{"formula": "SnGe5Si2", "sg": "I-4", "case": "Al substituting for Sn, 1 in 5", "xc": "GGA-PBEsol", "substitution energy [eV]": 0.17}
{"formula": "PtZn2Al", "sg": "P63/mmc", "case": "Si substituting for Al, 1 in 8", "xc": "GAM", "substitution energy [eV]": -0.35}
{"formula": "AgCsO", "sg": "No. 139", "case": "Pb_Ag center, site fraction 1/12", "xc": "DFT-LDA", "remark": "doubtful: it includes the strain energy of another functional's geometry", "substitution energy [eV]": 0.50}
{"formula": "Ba2FeNbO6", "sg": "Fm-3m", "case": "Ta substituting for Nb, 1 in 4", "xc": "HSE", "remark": "not the ground state; doubtful: it includes the strain energy of another functional's geometry", "substitution energy [eV]": -0.56}
{"formula": "AgLa2PdSb4", "sg": "No. 115", "case": "Cd_Pd center, site fraction 1/4", "xc": "PET-OMAD-S (machine-learned potential)", "substitution energy [eV]": 0.67}
{"formula": "Al3InP4", "sg": "No. 160", "case": "Ti_In center, site fraction 1/4", "xc": "GGA-PBEsol", "substitution energy [eV]": -0.21}
{"formula": "enargite-type Cu3PSe4", "case": "Cd_Cu center (site 1 of 2), site fraction 1/12", "xc": "PET-MAD-S 1.6+D3(BJ) (machine-learned potential)", "substitution energy [eV]": -0.36}
{"formula": "CaSnO3", "sg": "R-3", "case": "Sc substituting for Sn, 1 in 8", "xc": "PET-OMat-S (machine-learned potential)", "substitution energy [eV]": -3.17}
{"formula": "AlCu2Ti", "sg": "No. 194", "case": "Pt_Cu center, site fraction 1/16", "xc": "PET-OMat-S (machine-learned potential)", "substitution energy [eV]": -1.53}
{"formula": "Sc3Cu2Ga3", "sg": "Cmcm", "case": "Ge substituting for Ga (10-fold site), 1 in 18", "xc": "r²SCAN", "substitution energy [eV]": -0.31}
{"formula": "Si8Ti3W", "sg": "No. 21", "case": "Al_Si center (next to 9 Si, 4 Ti and 1 W), site fraction 1/16", "xc": "SOGGA", "remark": "doubtful: it includes the strain energy of another functional's geometry", "substitution energy [eV]": 0.45}
{"formula": "OsRuSiTi", "sg": "No. 216", "case": "Ga_Si center, site fraction 1/8", "xc": "HSE", "remark": "doubtful: it includes the strain energy of another functional's geometry", "substitution energy [eV]": 1.10}
{"formula": "Cu2MgS4Si", "sg": "No. 31", "case": "Ga_Mg center, site fraction 1/4", "xc": "SevenNet-0 (machine-learned potential)", "substitution energy [eV]": 1.83}
{"formula": "AsGa4PSb2", "sg": "No. 82", "case": "Te_P center, site fraction 1/4", "xc": "r2SCAN+D4", "remark": "doubtful", "substitution energy [eV]": 1.18}
{"formula": "CuLaMgP2", "sg": "No. 156", "case": "In_Mg center, site fraction 1/6", "xc": "GGA-PBEsol", "substitution energy [eV]": 1.52}
{"formula": "Cu4FeS4", "sg": "No. 121", "case": "Mn_Fe center, site fraction 1/4", "xc": "HSE", "remark": "doubtful: it includes the strain energy of another functional's geometry", "substitution energy [eV]": -0.03}
{"formula": "Cd7S2Se3Te2", "sg": "No. 8", "case": "I_Te center (site 1 of 2), site fraction 1/6", "xc": "r²SCAN", "substitution energy [eV]": 0.54}
{"formula": "CuInTe2", "sg": "No. 122", "case": "Pb_In center, site fraction 1/8", "xc": "r²SCAN", "substitution energy [eV]": 0.92}
{"formula": "D022 Al3V", "case": "Au_Al center (site 2 of 2), site fraction 1/27", "xc": "DFT-LDA", "remark": "doubtful: it includes the strain energy of another functional's geometry", "substitution energy [eV]": -0.09}
{"formula": "MgSc2CSn", "sg": "P2/m", "case": "Cd substituting for Mg, 1 in 6", "xc": "PET-OMAD-S (machine-learned potential)", "substitution energy [eV]": 0.94}
{"formula": "Cu2In2PdPtZr2", "sg": "No. 115", "case": "Ni_Cu center (site 1 of 2), site fraction 1/8", "xc": "r²SCAN", "substitution energy [eV]": -0.03}
{"formula": "MoS2Se2Sn", "sg": "No. 1", "case": "P_S center (site 1 of 4), site fraction 1/12", "xc": "HSE", "remark": "doubtful: it includes the strain energy of another functional's geometry", "substitution energy [eV]": 0.28}
{"formula": "thortveitite-type Ge2O7Sc2", "sg": "No. 12", "case": "Se_Ge center, site fraction 1/8", "xc": "GGA-PBEsol", "substitution energy [eV]": 4.11}
{"formula": "zinc-blende BeS", "sg": "F-43m", "case": "Sb substituting for S, 1 in 27", "xc": "r²SCAN", "substitution energy [eV]": 5.12}
{"formula": "chalcopyrite ZnSnP2", "sg": "I-42d", "case": "Mg substituting for Sn, 1 in 10", "xc": "r²SCAN", "substitution energy [eV]": 0.77}
{"formula": "Ca2CdBi2", "sg": "Cmc21", "case": "Zn substituting for Cd, 1 in 6", "xc": "GGA-PBEsol", "substitution energy [eV]": 0.13}
{"formula": "GeO4Si", "sg": "No. 47", "case": "Cl_O center (next to 3 Ge), site fraction 1/32", "xc": "GGA-PBEsol", "substitution energy [eV]": 7.41}
{"formula": "Cd2Se3Zn", "sg": "No. 44", "case": "As_Se center (next to 2 Cd and 2 Zn), site fraction 1/15", "xc": "DFT-LDA", "remark": "doubtful: it includes the strain energy of another functional's geometry", "substitution energy [eV]": 2.02}
{"formula": "Ge5La8Sn", "sg": "No. 82", "case": "As_Ge center (site 1 of 2), site fraction 1/10", "xc": "HSE", "substitution energy [eV]": -1.33}
{"formula": "C4GeSi4Sn", "sg": "No. 8", "case": "Ga_Ge center, site fraction 1/5", "xc": "PET-MAD-S 1.6 (machine-learned potential)", "substitution energy [eV]": -0.16}
{"formula": "In2Al3P5", "sg": "C2", "case": "Sn substituting for In, 1 in 6", "xc": "MACE-MPA-0 (machine-learned potential)", "substitution energy [eV]": 0.59}
{"formula": "θ-NTa", "case": "Ga_Ta center, site fraction 1/18", "xc": "PET-OMAD-S (machine-learned potential)", "substitution energy [eV]": 3.29}